Compound; Symmetry; Theory; Remark; Result
Hf3ZrCu2; P4mm; r²SCAN; -; "unit cell volume 112.3 Å³; number of formula units Z 1; volume per atom 18.72 Å³"
InSb2S4Cl; C2/m; revPBE; it relaxed far from the starting structure; unit cell volume (32 atoms) 1085 Å³
antiperovskite Fe3RhN; -; r2SCAN+rVV10; -; "volume of the unit cell 56.00 Å³; number of atoms in the cell 5; volume per atom 11.20 Å³"
Li5NBr2; Immm; r²SCAN; -; unit-cell volume (Z = 2) 272.4 Å³
Rb4HCl3; Imma; PET-OMat-S (machine-learned potential); -; "unit cell volume 1145 Å³; number of atoms in the cell 32"
Cs2NiP; P-6m2; r2SCAN+rVV10; -; "conventional cell volume 132.1 Å³; number of formula units Z 1; volume per atom 33.02 Å³"
Ti3PbB; Pm-3m; HSE06; -; "volume of the unit cell 80.23 Å³; number of atoms in the cell 5"
BaNpO4; Pbcm; r2SCAN+rVV10; -; unit cell volume (Z = 4) 376.8 Å³
BiMnO3; Pnma; r²SCAN; -; "unit cell volume 237.4 Å³; number of atoms in the cell 20; volume per atom 11.87 Å³"
ordered KInAs0.25P0.75; P1; r²SCAN; -; "volume of the conventional unit cell 356.0 Å³; number of atoms in the cell 12"
Li2Al3O5; P-3m1; r²SCAN; -; "unit-cell volume 168.2 Å³; number of formula units Z 2; volume per atom 8.410 Å³"
Ba3Bi2; P-3m1; r²SCAN; -; conventional cell volume (Z = 1) 234.4 Å³